First-principles data

Crystal	Space group	Theory	Result
Mg₂SiGeO₆	Cm, monoclinic	GGA-PBEsol	conventional cell volume 209.6 Å³; number of formula units Z 2
Li₄V₄Os₄SnPb₃	P4̄3m, cubic	SOGGA	unit cell volume 239.4 Å³; number of atoms in the cell 16; volume per atom 14.96 Å³
K₂Au₃Sb₂	P3m1, trigonal	r2SCAN+rVV10	volume of the unit cell 464.9 Å³; number of formula units Z 2
Pd3Cu3Sn2	Pmmm	r²SCAN	volume of the unit cell 120.2 Å³; number of formula units Z 1
C₄H₉NO₄Se	Pc, monoclinic	rVV10	unit cell volume 372.8 Å³; number of atoms in the cell 38
BaFeIrAs2	I-4m2	r²SCAN	conventional cell volume (Z = 2) 213.3 Å³
Sc₂CuSn	F4̄3m, cubic	GGA-PBEsol	cell volume 309.1 Å³; number of atoms in the cell 16
SrPbF₆ (strontium hexafluoroplumbate)	Fm3̄m, cubic	GGA-PBEsol	cell volume (32 atoms) 712.3 Å³